{"compound": "Co-Pt-Ni compound Co3Pt3Ni2", "space_group": "R3m", "method": "EAM (force field)", "volume of the conventional unit cell (hexagonal axes) [Å³]": 302.4, "number of atoms in the cell": 24}